DFT results

We ran Boltzmann equation in r2SCAN on europium(II) orthosilicate (P2_1/c, #14) (temperature: 300) (remark: without scattering by spins) and found that its mean lattice thermal conductivity in r2SCAN at 300 K is 1.66 W/(m K), its lattice thermal conductivity in its worst direction at 300 K by the Boltzmann equation in r2SCAN is 1.43 W/(m K) and its ratio of the best direction's lattice thermal conductivity to the worst's at 300 K by the Boltzmann equation in r2SCAN is 1.42.
When CaZn2As2 (P-3m1) (temperature: 300) is calculated with Boltzmann equation in r2SCAN, the mean lattice thermal conductivity in r2SCAN at 300 K is 4.72 W/(m K), the lattice thermal conductivity in its worst direction at 300 K by the Boltzmann equation in r2SCAN is 3.31 W/(m K), the ratio of the best direction's lattice thermal conductivity to the worst's at 300 K by the Boltzmann equation in r2SCAN is 1.64, the mean width of the phonons, as a share of their frequency, at 300 K by the Boltzmann equation in r2SCAN is 2.16 % and the share of the lattice thermal conductivity that is tunnelling between modes at 300 K by the Boltzmann equation in r2SCAN is 3.41 %.
We ran Boltzmann equation in r2SCAN on ThRu2P2 (P3_221, #154) (temperature: 300) and found that its mean lattice thermal conductivity in r2SCAN at 300 K is 5.2 W/(m K), its lattice thermal conductivity in its worst direction at 300 K by the Boltzmann equation in r2SCAN is 4.46 W/(m K), its ratio of the best direction's lattice thermal conductivity to the worst's at 300 K by the Boltzmann equation in r2SCAN is 1.50, its mean width of the phonons, as a share of their frequency, at 300 K by the Boltzmann equation in r2SCAN is 0.80 % and its share of the lattice thermal conductivity that is tunnelling between modes at 300 K by the Boltzmann equation in r2SCAN is 3.03 %.
We ran Boltzmann equation in r2SCAN on Zn3BeSe4 (I-42m, #121) (temperature: 300) and found that its mean lattice thermal conductivity in r2SCAN at 300 K is 15.2 W/(m K), its lattice thermal conductivity in its worst direction at 300 K by the Boltzmann equation in r2SCAN is 14.66 W/(m K), its ratio of the best direction's lattice thermal conductivity to the worst's at 300 K by the Boltzmann equation in r2SCAN is 1.06, its mean width of the phonons, as a share of their frequency, at 300 K by the Boltzmann equation in r2SCAN is 0.66 % and its share of the lattice thermal conductivity that is tunnelling between modes at 300 K by the Boltzmann equation in r2SCAN is 0.70 %.